Calculated properties

r²SCAN predicts that Pt<sub>3</sub>RhY<sub>4</sub> [Pmm2, #25] has a cell volume V (Z = 1) of 175.0 Å³.